Computed values

| Formula | Space group | Theory | Remark | Energy relative to the Fmmm order [meV/atom] |
|---|---|---|---|---|
| orthorhombic Ru₂In₃Pb | Pmma, orthorhombic | DFT (LDA) | doubtful: it includes the strain energy of another functional's geometry | 2.329 |